Simulation summary

Within r2SCAN+rVV10, monoclinic Rb2PoS3 (P2_1/c, monoclinic) is found to have an electrons per atom (filled shells, Rb 4p) of 6.0, a band centre from the valence band top (filled shells, Rb 4p) of -9.61 eV, an electrons per atom (filled shells, Po 6p) of 3.0, an electrons per atom (filled shells, S 3p) of 4.9 and a band centre from the valence band top (filled shells, S 3p) of -1.04 eV.